Computed values

formula & space group & functional & result \\
\hline
Ca2Zn3AlGe4 & P-4m2 & DFT (r2SCAN) & bulk resistivity times mean free path along the axis where the product is largest 266 ×10⁻¹⁶ Ω m² \\
Rh5Zn2InB2 & P4/mbm & DFT (r2SCAN) & bulk resistivity times mean free path along the axis where the product is largest 29.2 ×10⁻¹⁶ Ω m² \\
Ca2LaYTe4 & P2/m & r2SCAN+rVV10 & bulk resistivity times mean free path along the axis where the product is largest 31.6 ×10⁻¹⁶ Ω m² \\
NbCrCo & Amm2 & DFT (r2SCAN) & bulk resistivity times mean free path along the axis where the product is largest 19.5 ×10⁻¹⁶ Ω m²; transport spin polarization Pt 6 % \\
PdPtZn6 & Fmmm & DFT (r2SCAN) & bulk resistivity times mean free path along the axis where the product is largest 12.8 ×10⁻¹⁶ Ω m² \\
Na2LiFeN2 & Ibam & r2SCAN+rVV10 & bulk resistivity times mean free path along the axis where the product is largest 108 ×10⁻¹⁶ Ω m² \\
Nb4SnC2Se & P-6m2 & DFT (r2SCAN) & bulk resistivity times mean free path along the axis where the product is largest 31.6 ×10⁻¹⁶ Ω m² \\
Ti2AlN & R-3m & DFT (r2SCAN) & bulk resistivity times mean free path along the axis where the product is largest 16.1 ×10⁻¹⁶ Ω m² \\